Calculated properties

## LiNbCoAl (space group F-43m)
LDA results
unit-cell volume (16 atoms): 199.5 Å³